First-principles data

* Zr$_4$RuRh in P4/mmm: DFT-HSE06 cell volume 114.0 Å³, number of formula units Z 1
* Ru$_5$Cu$_3$ in Im$\bar{3}$m: DFT-PBEsol conventional cell volume (Z = 2) 206.3 Å³